Calculations on SnSb2Te4 (space group R-3m) (-1.5% uniaxial strain along [1-100], other dimensions held) with rVV10 yield a lowest optical phonon at the zone centre (negative if imaginary) of 33.16 cm⁻¹.
Calculations on F5PbV (space group I4/m, No. 87) with r2SCAN+U yield an energy above hull of 17 meV/atom, a density of 5.87 g/cm³ and a formation energy with spin-orbit coupling of -2.870 eV/atom.
Calculations on AsSeY2 (space group R-3m, No. 166) with r2SCAN meta-GGA yield a field gradient Vzz (Se) of -1.05 ×10²¹ V/m² and a field gradient's asymmetry (Se) of 0.00.
With r2SCAN+U, we obtain for double perovskite bismuth iron chromium oxide a rms displacement along one axis at 298 K (Bi) of 0.081 Å, a rms displacement along one axis at 298 K (Fe) of 0.072 Å, a rms displacement along one axis at 298 K (Cr) of 0.063 Å and a rms displacement along one axis at 298 K (O) of 0.085 Å.